{"formula": "Ba3N2", "sg": "P-3m1", "xc": "r2SCAN+rVV10", "magnetisation [T]": 0.008, "spin polarisation at Fermi level [%]": -53}
{"formula": "W2CoPt", "sg": "I4/mmm", "xc": "DFT-r2SCAN", "electrons per atom (filled shells, W 5d)": 5.0, "band centre from the Fermi level (filled shells, W 5d) [eV]": -3.23, "electrons per atom (filled shells, Co 3d)": 7.8, "band centre from the Fermi level (filled shells, Co 3d) [eV]": -2.32, "electrons per atom (filled shells, Pt 5d)": 8.8, "band centre from the Fermi level (filled shells, Pt 5d) [eV]": -4.71}
{"formula": "PtAuAg2", "sg": "R-3m", "case": "-1.2% uniaxial strain along [0001]", "xc": "DFT-r2SCAN", "density of states within about 0.2 eV of the Fermi level [states/eV per atom]": 0.328, "mean Fermi velocity [10⁵ m/s]": 9.997, "uniaxial stress, positive in tension [GPa]": -1.833}
{"formula": "PrNiGa", "sg": "Pnma", "xc": "DFT-r2SCAN", "formation energy [eV/atom]": -0.55}
{"formula": "Ru2Cl5I", "sg": "Amm2", "case": "neutral Cl-site vacancy (V_Cl) (site 2 of 3), 32-atom cell, from the pure elements", "xc": "r2SCAN+D3(BJ)", "formation energy [eV]": 2.78}
{"formula": "cubic Laves phase TiCo2", "xc": "DFT-r2SCAN", "log moment slope with log volume": 1.70, "hydrostatic bulk modulus [GPa]": 180}
{"formula": "Ta4Rh5In", "sg": "P4/mmm", "xc": "DFT-r2SCAN", "field gradient Vzz (In) [×10²¹ V/m²]": -3.10, "field gradient's asymmetry (In)": 0.00, "quadrupole coupling size (In) [MHz]": 57.9, "highest NQR line (In) [MHz]": 9.66}
{"formula": "Ir4Sn3Si", "sg": "Pm", "xc": "DFT-r2SCAN", "field gradient Vzz (Si) [×10²¹ V/m²]": 2.30, "field gradient's asymmetry (Si)": 0.50}
{"formula": "Ca2TiO4", "sg": "Pnma", "case": "O interstitial (O_i), in the growth that favours it most", "xc": "r2SCAN with HSE06 band edges", "formation energy with Fermi level in mid gap [eV]": 1.75}
{"formula": "Th6PSe3S2", "sg": "C2/m", "xc": "r2SCAN+rVV10", "resistivity times mean free path along worst axis [×10⁻¹⁶ Ω m²]": 18.6}
{"formula": "Ni4BP", "sg": "C2/c", "xc": "DFT-r2SCAN", "unscreened plasma energy of free electrons [eV]": 4.10, "least unscreened plasma energy over polarisations [eV]": 3.82, "lowest plasmon [eV]": 20.82, "plasmonic quality −ε1/ε2 at 633 nm": 0.12, "sunlight absorbed by an opaque piece [%]": 43, "daylight through a 10 nm film [%]": 27}
{"formula": "Ca3Ga2Ge3O12", "sg": "Ia-3d", "xc": "DFT-r2SCAN", "formation energy [eV/atom]": -2.47}
{"formula": "Au2ZnGeTe4", "sg": "I-4", "xc": "DFT-PBEsol", "volume [Å³/atom]": 29.3}
{"formula": "arsenopyrite-type RhP2", "sg": "P21/c", "xc": "DFT-PBEsol", "volume [Å³/atom]": 14.8}
{"formula": "BaNiO2", "sg": "Cmcm", "case": "N atom occupying an O lattice site (N_O)", "xc": "r2SCAN with HSE06 band edges", "transition level above valence band (0/-1) [eV]": 1.60, "transition level below conduction band (0/-1) [eV]": 1.08}
{"formula": "CaZrTeO6", "sg": "P312", "xc": "DFT-HSE06", "computed band gap [eV]": 4.67}